Computed values

Ba₂ZnBiP [P2₁/m, No. 11] was studied in r2SCAN+rVV10, where its bulk-to-shear modulus ratio equals 1.81, its longitudinal sound velocity vL equals 3.17 km/s, its vt equals 1.79 km/s, its average sound velocity equals 1.99 km/s, its T_Debye equals 182 K and its minimum lattice thermal conductivity equals 0.35 W/m-K. Ta₅Ga₂Al [I4/mcm, No. 140] was studied in r2SCAN, where its volume-normalized absorption cross section of a small nanosphere in water (400–700 nm) equals 11 μm²/μm³ and its volume-normalized absorption cross section of a small nanosphere in water (700–1350 nm) equals 4.6 μm²/μm³. Within r2SCAN+U shifted to the HSE06 gap, TlUF₆ [Fm-3m, No. 225] is found to have a direct absorption edge (α = 10 μm⁻¹) of 5.44 eV, a direct-transition absorption coefficient α(589 nm) of 0.00 per μm and a η_max of an ideal 0.5 μm thick solar cell (direct transitions only) of 0.0 %. Within r2SCAN+U, BaV₄O₁₀ [P-1, No. 2] is found to have a density ρ of 4.12 g/cm³ and an energy relative to the most stable decomposition products of 16 meV atom⁻¹. La3MgIn2 [P4/mmm] was studied in r2SCAN, where its wavelength of the reflectance dip equals 630 nm and its minimum reflectance of the dip equals 54 %. Within r2SCAN+rVV10, a film of cubic La₂O₃ (110) on tetragonal BaTiO₃ (110) is found to have a work of interfacial separation of 1.62 J m-2, a shortest distance across the interface of 1.90 Å and an interface dipole barrier of -2.03 eV. K₂BiInS₄ [P2/m, No. 10] was studied in HSE06, where its calculated minimum direct band gap equals 2.84 eV, its calculated electronic band gap Eg with SOC included equals 2.10 eV and its calculated SOC-corrected minimum direct gap equals 2.40 eV. Within r2SCAN, Pd₃Pt₃Cu₂ [Immm, No. 71] is found to have a mean atomic volume of 14.2 Å^3/atom.